First-principles data

| crystal | symmetry | functional | result |
|---|---|---|---|
| HgZn2Be7Te10 | C2 | Boltzmann equation in r2SCAN+rVV10 | relative coherence contribution to the lattice thermal conductivity at 300 K (BTE, r2SCAN) 1.97 %; lattice thermal conductivity anisotropy κ_max/κ_min at 300 K (dispersion-corrected r2SCAN) 1.1; smallest principal value of the lattice thermal conductivity tensor at 300 K from r²SCAN with van der Waals interactions 6.72 W/(m·K); mode-averaged phonon linewidth normalized by frequency at 300 K in r2SCAN with van der Waals corrections 0.7 %; orientation-averaged phonon thermal conductivity at 300 K from r²SCAN Boltzmann transport calculations 7.12 W/(m·K) |
| CaY2Te4 | P2/m | Boltzmann equation in r2SCAN+rVV10 | relative coherence contribution to the lattice thermal conductivity at 300 K (BTE, r2SCAN) 2.00 %; ratio of largest to smallest principal lattice thermal conductivity at 300 K from the phonon Boltzmann equation at the r²SCAN level 2.04; lowest principal lattice thermal conductivity at 300 K from the phonon Boltzmann equation with r2SCAN force constants 2.30 W/(m·K); mean fractional phonon linewidth at T = 300 K from r²SCAN Boltzmann transport calculations 1.20 %; orientation-averaged phonon thermal conductivity at 300 K from r²SCAN Boltzmann transport calculations 3.66 W/(m·K) |